LDA gives NiAgIr2 (P4/mmm) (on the lattice of NiAgCu2) a density of states within about 0.2 eV of the Fermi level of 1.144 states/eV per atom and a largest spin moment on one atom of 0.000 μB.